With PBE force theorem, mean field, we obtain for MnNiGe in F-43m (transition: Curie) a mean-field T_C from force-theorem exchange parameters of 939 K.
Calculations on β-Bi2Pd ([110] axis strained uniaxially by -3.6%) with LDA (remark: without LO-TO splitting) yield a highest optical phonon frequency at Γ of 113 cm-1.
Calculations on SeO2 in No. 40 with r2SCAN yield a magnetic moment per atom of 0.0 μB/atom.
With PBE, we obtain for Sc2TcAl in No. 225 an atomic volume of 18 A^3/atom.
Calculations on Cs4HgTe2I2 in No. 139 with r2SCAN+rVV10 yield a magnetic moment per atom of 0.0 μB/atom.
Calculations on BaSrPd4As4 in No. 65 with RPBE yield a calculated electronic band gap of 0.0 eV.
Calculations on Ag2F9 in P2/m with PBE yield a formation energy from the elements of -0.7 eV/atom.
With HSE06, we obtain for LiIO3 in P63 a calculated smallest direct band-gap energy E_g,dir of 5.27 eV.
With r2SCAN, for the best-conducting or the mean polarisation, we obtain for PdSb2 in No. 58 an E_pl of the lowest plasmon mode (best-conducting or average polarization) of 16.32 eV.
Calculations on MgNiAs in No. 129 with r2SCAN yield a ρ_ph(300 K) along the best-conducting direction (r2SCAN) of 32.15 uOhm cm, a resistivity anisotropy ρ_max/ρ_min (r2SCAN) of 1.18, a ρ_ph(77 K) from Ziman's resistivity formula of 5.68 uOhm cm, a r2SCAN phonon-limited TCR at 300 K of 0.358 % per K, a Drude relaxation time at 300 K (r2SCAN) of 8.9 fs and a Drude plasma frequency calculated with r2SCAN of 4.03 eV.
Calculations on CdZnO2 in No. 160 ((0001) in-plane biaxial strain of +2%) with PET-OMat-S (machine-learned potential) yield a lowest optical phonon frequency at Γ (imaginary shown as negative) of 69.20 cm-1.
Calculations on antiperovskite Lu3InN with PBEsol yield a compression modulus of 104 GPa.
Calculations on Ca3Ni3Pt2O12 in No. 12 with r2SCAN yield a formation energy from the elements of -1.5 eV/atom.
With the learned potential PET-OMATPES, we obtain for Ca8N5 in F-43m an E(lowest other structure found) − E(crystal) from an ML potential at its own optimized geometries of 15 meV per atom.
With r2SCAN+rVV10, we obtain for Sr2HfSnO6 in No. 225 a calculated electronic band gap of 4.9 eV.
With LDA, we obtain for TiTaSi2 in R-3m (remark: doubtful: it includes the strain energy of another functional's geometry) a formation energy from the elements of -0.3 eV/atom.